First-principles data

Ga2O3 (space group Pbcn), Sn on Ga's site, in the growth that favours it most by r2SCAN with HSE06 band edges => formation energy with Fermi level in mid gap 0.03 eV
YAgAu$_2$Ga$_2$ (space group P-3m1) by r²SCAN => colour CIELAB (L*) 80, colour CIELAB (a*) 4, colour CIELAB (b*) 10, colour CIELAB (C*) 11
delafossite YCuO2 (space group R-3m), interstitial Cu by r2SCAN with HSE06 band edges => zero phonon line (hole capture at charge 0) 2.51 eV, relaxation energy (hole capture at charge 0) 0.59 eV, mean phonon energy (hole capture at charge 0) 43 meV, classical barrier to nonradiative capture (hole capture at charge 0) 1.55 eV, emission peak if radiative (hole capture at charge 0) 1.92 eV, emission width at 300 K (hole capture at charge 0) 0.46 eV
film of TiAl (101) on LiYF$_4$ (101) (scheelite structure) by r2SCAN+rVV10 with HSE06 band edges => electron barrier 3.21 eV
Rb$_2$TlFeCl$_6$ (space group R-3m) by r2SCAN+U+rVV10 => electron mass (in the ab plane) 19 m_e
Cu$_5$Zn$_2$Ge (space group I4/mmm) by r²SCAN => shear modulus 37.6 GPa, Young's modulus 103 GPa, Poisson ratio 0.38, density 8.72 g/cm³, hydrostatic bulk modulus 138 GPa, universal anisotropy index 9.7
Ta$_2$Fe$_3$Ni$_4$ (space group C2/m) by SevenNet-l3i5 (machine-learned potential) => volume 12.4 Å³/atom
monoclinic ZrSe$_3$ (101)/trigonal Si$_3$N$_4$ (10-10), lattice match 2 by r2SCAN+rVV10 with HSE06 band edges => valence offset (film less substrate) 0.909 eV, conduction offset (film less substrate) -4.29 eV